First-principles data

Compound & Symmetry & Case & Functional & Remark & Result \\
\hline
hexagonal manganese indium nitride (Mn$_2$InN) & P6$_3$/mmc & - & PBEsol+DMFT & not the ground state & electronic specific heat coefficient 18.200 mJ/(mol K²) \\
tetragonal ordered Ta$_{0.5}$Nb$_{0.5}$Cr$_2$ & I$\bar{4}$m2 & - & PBEsol+DMFT & - & electronic specific heat coefficient 9.888 mJ/(mol K²) \\
tetragonal rutile VO$_2$ & - & - & PBEsol+DMFT & - & electronic specific heat coefficient 21.522 mJ/(mol K²) \\
monoclinic intermetallic Sr$_4$PtAg & C2/c & - & r2SCAN meta-GGA & - & E$_{hull}$ 62 meV per atom; cohesive energy E$_c$ 3.04 eV atom⁻¹; DOS(E$_F$) 0.61 per eV per atom; bare linear specific-heat coefficient γ$_b$ 8.64 mJ/(mol K²); ρ 4.63 g/cm³; E$_{form}$ (SOC) -0.391 eV atom⁻¹ \\
tetragonal intermetallic WV$_4$ & I4/m & - & PBEsol+DMFT & - & electronic specific heat coefficient 20.225 mJ/(mol K²) \\
tetragonal intermetallic PtPdSn$_4$ & P4/mmm & - & PBEsol+DMFT & - & electronic specific heat coefficient 4.926 mJ/(mol K²) \\
tetragonal ordered Sn$_{0.25}$Ge$_{0.75}$ & P$\bar{4}$m2 & - & r2SCAN meta-GGA & - & heat capacity at constant volume (50 K) 7.7 J/(mol K); heat capacity at constant volume (100 K) 15.5 J/(mol K); heat capacity at constant volume (200 K) 21.7 J/(mol K); heat capacity at constant volume (298 K) 23.4 J/(mol K); heat capacity at constant volume (600 K) 24.5 J/(mol K); heat capacity at constant volume (1000 K) 24.8 J/(mol K) \\
LaCuGa3 & I4mm & - & r2SCAN meta-GGA & - & heat capacity at constant volume (50 K) 44.5 J/(mol K); heat capacity at constant volume (100 K) 89.5 J/(mol K); heat capacity at constant volume (200 K) 114.0 J/(mol K); heat capacity at constant volume (298 K) 119.5 J/(mol K); heat capacity at constant volume (600 K) 123.5 J/(mol K); heat capacity at constant volume (1000 K) 124.0 J/(mol K) \\
monoclinic thallium tin sulfide (Tl$_2$Sn$_2$S$_3$) & C2/c & - & r²SCAN+rVV10 & - & heat capacity at constant volume (50 K) 88.2 J/(mol K); heat capacity at constant volume (100 K) 130.2 J/(mol K); heat capacity at constant volume (200 K) 159.6 J/(mol K); heat capacity at constant volume (298 K) 167.3 J/(mol K); heat capacity at constant volume (600 K) 172.9 J/(mol K); heat capacity at constant volume (1000 K) 173.6 J/(mol K) \\
tetragonal nickel germanide (NiGe$_4$) & P4/mmm & - & r²SCAN+rVV10 & - & E$_{hull}$ 186 meV per atom; cohesive energy E$_c$ 4.16 eV atom⁻¹; DOS(E$_F$) 0.36 per eV per atom; bare linear specific-heat coefficient γ$_b$ 4.20 mJ/(mol K²); ρ 6.86 g/cm³ \\
tetragonal vanadium molybdenum nitride (VMoN) & P4/nmm & - & PBEsol+DMFT & - & electronic specific heat coefficient 4.929 mJ/(mol K²) \\
tetragonal intermetallic Sc$_2$ZrPd & P4/mmm & (110)-oriented surface, film thickness 4.6 Å & PBEsol+DMFT & - & electronic specific heat coefficient 11.744 mJ/(mol K²) \\